Calculated properties

Within HSE, AlGeTe<sub>3</sub>(10-13) surface in P-31m (terminated by Te over Te, a half layer of Ge, Te, Al, Te and Te, from the bulk band edges) is found to have a surface electron affinity χ of 4.07 eV.
Within r²SCAN, Al<sub>5</sub>C<sub>3</sub>N(11-20) surface in P6<sub>3</sub>mc (terminated by Al<sub>5</sub>C<sub>3</sub>N over Al<sub>5</sub>C<sub>3</sub>N, from the bulk band edges) is found to have a surface electron affinity χ of 3.22 eV.